Calculated properties

r2SCAN meta-GGA gives CaPtSrZn (Amm2) a wavelength of the dip in R(λ) of 660 nm and a reflectance at the local minimum of the reflection spectrum of 48 %. r2SCAN meta-GGA gives MgRhIrGa (F-43m) a wavelength of the dip in R(λ) of 440 nm and a reflectance at the local minimum of the reflection spectrum of 43 %. r2SCAN meta-GGA gives TaRuAs (P-6m2) a wavelength of the dip in R(λ) of 610 nm and a reflectance at the local minimum of the reflection spectrum of 52 %. r2SCAN meta-GGA predicts that Ba3Pt2 (P-3m1) has a wavelength of the dip in R(λ) of 620 nm and a reflectance at the local minimum of the reflection spectrum of 22 %. r2SCAN meta-GGA predicts that YMo2SiC (Cmcm) has a wavelength of the dip in R(λ) of 470 nm and a reflectance at the local minimum of the reflection spectrum of 46 %. r2SCAN meta-GGA gives SrMg2RhZn (P4/mmm) a wavelength of the dip in R(λ) of 420 nm and a reflectance at the local minimum of the reflection spectrum of 38 %. r2SCAN meta-GGA gives Mo3V2 (R-3m) a wavelength of the dip in R(λ) of 400 nm and a reflectance at the local minimum of the reflection spectrum of 54 %. r2SCAN+rVV10 gives AgBiCa2 (P4/mmm) a wavelength of the dip in R(λ) of 570 nm and a reflectance at the local minimum of the reflection spectrum of 42 %. r2SCAN meta-GGA predicts that AlCaY2 (Immm) has a wavelength of the dip in R(λ) of 540 nm and a reflectance at the local minimum of the reflection spectrum of 48 %. r2SCAN meta-GGA gives MnV3 (R-3m) a wavelength of the dip in R(λ) of 410 nm and a reflectance at the local minimum of the reflection spectrum of 57 %. r2SCAN meta-GGA predicts that AlGe4Y4 (C2/m) has a wavelength of the dip in R(λ) of 420 nm and a reflectance at the local minimum of the reflection spectrum of 45 %. r2SCAN meta-GGA predicts that CoRhTi2 (P4/mmm) has a wavelength of the dip in R(λ) of 570 nm and a reflectance at the local minimum of the reflection spectrum of 44 %. r2SCAN meta-GGA gives GaInNb6 (R-3) a wavelength of the dip in R(λ) of 480 nm and a reflectance at the local minimum of the reflection spectrum of 53 %. r2SCAN+rVV10 predicts that BiPSi (Cc) has a wavelength of the dip in R(λ) of 660 nm and a reflectance at the local minimum of the reflection spectrum of 29 %. r2SCAN meta-GGA gives Ga3MgPd4 (R3) a wavelength of the dip in R(λ) of 670 nm and a reflectance at the local minimum of the reflection spectrum of 52 %. r2SCAN meta-GGA predicts that BaFPRh (P4/nmm) has a wavelength of the dip in R(λ) of 470 nm and a reflectance at the local minimum of the reflection spectrum of 26 %. r2SCAN meta-GGA predicts that VMo5 (Cmmm) has a wavelength of the dip in R(λ) of 400 nm and a reflectance at the local minimum of the reflection spectrum of 55 %. r2SCAN meta-GGA gives Al6Pd5 (Immm) a wavelength of the dip in R(λ) of 480 nm and a reflectance at the local minimum of the reflection spectrum of 25 %. r2SCAN meta-GGA predicts that CrFeRh2 (Pmmm) has a wavelength of the dip in R(λ) of 440 nm and a reflectance at the local minimum of the reflection spectrum of 63 %. r2SCAN meta-GGA gives Ti3Pd12Zn (P4/mmm) a wavelength of the dip in R(λ) of 490 nm and a reflectance at the local minimum of the reflection spectrum of 58 %. r2SCAN meta-GGA gives Ca5Al5Bi (P-6m2) a wavelength of the dip in R(λ) of 510 nm and a reflectance at the local minimum of the reflection spectrum of 53 %. r2SCAN meta-GGA gives Ag4Ca3Ge4 (Immm) a wavelength of the dip in R(λ) of 620 nm and a reflectance at the local minimum of the reflection spectrum of 32 %. r2SCAN meta-GGA gives ScY3 (P63/mmc) a wavelength of the dip in R(λ) of 740 nm and a reflectance at the local minimum of the reflection spectrum of 49 %. r2SCAN meta-GGA predicts that AuBiC2Zr4 (P-6m2) has a wavelength of the dip in R(λ) of 470 nm and a reflectance at the local minimum of the reflection spectrum of 40 %. r2SCAN meta-GGA predicts that Mg3Pt12Sc (P4/mmm) has a wavelength of the dip in R(λ) of 610 nm and a reflectance at the local minimum of the reflection spectrum of 55 %. r2SCAN meta-GGA gives MnPt3 (I4/mmm) a wavelength of the dip in R(λ) of 610 nm and a reflectance at the local minimum of the reflection spectrum of 62 %. r2SCAN meta-GGA gives Ba2Ga4MgSn3 (P-4m2) a wavelength of the dip in R(λ) of 610 nm and a reflectance at the local minimum of the reflection spectrum of 57 %. r2SCAN meta-GGA gives GaRh2Y (R-3m) a wavelength of the dip in R(λ) of 700 nm and a reflectance at the local minimum of the reflection spectrum of 59 %. r2SCAN meta-GGA gives PtRbSi (Cmce) a wavelength of the dip in R(λ) of 430 nm and a reflectance at the local minimum of the reflection spectrum of 34 %. r2SCAN meta-GGA predicts that HgPd6Th (P4/mmm) has a wavelength of the dip in R(λ) of 690 nm and a reflectance at the local minimum of the reflection spectrum of 43 %. r2SCAN meta-GGA gives LaPtGe (P-6m2) a wavelength of the dip in R(λ) of 500 nm and a reflectance at the local minimum of the reflection spectrum of 28 %. r2SCAN meta-GGA gives Ga3Zn4 (Immm) a wavelength of the dip in R(λ) of 690 nm and a reflectance at the local minimum of the reflection spectrum of 86 %.